rhombohedral Li4TaNb3O12 in #146
functional: DFT (r2SCAN)
valence-band separation Ev1 − Ev2: 0.00 eV

non-crystalline FeSiP (atomic ratio Fe:Si:P = 59:18:23)
functional: DFT (r2SCAN)
remark: a learned potential made the glass; this method failed its lab check
lattice component of the thermal conductivity at room temperature: 0.78 W m-1 K-1

Sr2HfGeO6 in I4122
functional: hybrid DFT (HSE06)
calculated bandgap energy: 4.42 eV

tetragonal Ni4CuGa3 in #123
functional: DFT (r2SCAN)
EFG Vzz (Ni): -2.27 ×10²¹ V/m²
EFG asymmetry parameter η at the Ni site: 0.44
magnitude of e²qQ/h at the Ni site: 8.88 MHz
highest pure quadrupole resonance frequency of nickel: 4.58 MHz
EFG Vzz (Cu): -1.98 ×10²¹ V/m²
EFG asymmetry parameter η at the Cu site: 0.01

PbCl2-type BaF2, conduction-band electrons
functional: HSE06 + SOC
largest ratio of power factor to scattering time at room temperature: 5.9 ×10¹⁰ W/(m K² s)
largest ratio of power factor to scattering time at 600 K: 17 ×10¹⁰ W/(m K² s)
largest ratio of power factor to scattering time at 900 K: 30 ×10¹⁰ W/(m K² s)

tetragonal ordered Hf0.8Zr0.2N in #87, neutral nitrogen vacancy defect
functional: r2SCAN with the RPA's correction
RPA-corrected vacancy formation energy of the most electronegative element: 3.20 eV

orthorhombic Y4Cu3Zn in #47
functional: DFT (r2SCAN)
partial DOS of Y 4d states at EF per eV and Y atom: 0.74
partial DOS of Cu 3d states at EF per eV and Cu atom: 0.085
partial DOS of Zn 3d states at EF per eV and Zn atom: 0.013

hexagonal Y2H2BrI3 in #187, P3m1 chemical order, 15% hetero-pairs
functional: HSE06+D3
calculated bandgap energy: 3.78 eV

tetragonal Ti4N5 in #87
functional: DFT (r2SCAN)
bare intraband plasma frequency ħω_p: 3.58 eV
lowest principal unscreened plasma frequency: 3.44 eV
energy of the lowest-lying plasmon: 1.21 eV
transparency window width above the plasmon energy: 0.00 eV
solar absorptance of an opaque sample: 60 %
visible light transmittance of a 10 nm film: 36 %

triclinic C10H9NO2Se in #2
functional: r2SCAN+rVV10
electron effective mass at 10° from [1−10]: 6.2 m0
electron effective mass at 22° from [111]: 11 m0
electron effective mass at 17° from the normal to the ab plane: 25 m0

orthorhombic Co2Sn3Pb in #42, under 2 GPa
functional: HISS+SOC
calculated bandgap energy: 0.00 eV

cubic HfNH in #216
functional: hybrid DFT (HSE06)
calculated minimum direct energy gap: 3.373 eV